Simulation summary

DFT-PBE run on Rh4Ni4Zn5C4 (space group Cmmm) finished: total magnetic moment per formula unit = 0.00 Bohr magnetons
r2SCAN+D4 run on TaTeSe (space group P3m1) finished: total magnetic moment per formula unit = 0.00 Bohr magnetons
DFT-r2SCAN run on Ga3Cu2Mn (space group P4/mmm) (remark: another spin order may be lower) finished: total magnetic moment per formula unit = 3.32 Bohr magnetons
DFT-PBEsol run on pyrochlore Zr2Nd2O7 (remark: other calculations of this phase find no net moment) finished: total magnetic moment per formula unit = 6.00 Bohr magnetons